Simulation summary

Ca2 Rh3 Ru1 Si4 in P-4m2, no. 115, Co incorporated on the Rh sublattice (site 2 of 3), 1 in 12 | DFT (PBEsol) | substitution energy E_sub 1.0 eV
rhombohedral UCdO4, Ag incorporated on the Cd sublattice, 1 in 4 | HSE06 hybrid DFT (remark: doubtful: it includes the strain energy of another functional's geometry) | substitution energy E_sub 2.9 eV
ordered In0.75Ga0.25As0.875Sb0.125 in Cm, no. 8, Ge incorporated on the In sublattice (site 2 of 6), 1 in 18 | r2SCAN meta-GGA (remark: doubtful) | substitution energy E_sub 1.3 eV
ordered Ga0.875Al0.125Te0.375Se0.625 in P3m1, no. 156, Cl incorporated on the Se sublattice (site 2 of 5), 1 in 15 | rVV10 | substitution energy E_sub 0.8 eV
Pb7 S6 Te1 in R-3m, no. 166, Se incorporated on the Te sublattice, 1 in 4 | SevenNet-l3i5 (machine-learned potential) | substitution energy E_sub -0.3 eV
F8 Sn1 Sr2 in C2/m, no. 12, Ge incorporated on the Sn sublattice, 1 in 4 | r2SCAN+rVV10 (remark: doubtful: it includes the strain energy of another functional's geometry) | substitution energy E_sub 0.2 eV
HfNb2P in Cmcm, Zr substituting for Hf, 1 in 6 | MACE-MPA-0 (machine-learned potential) | substitution energy E_sub 0.0 eV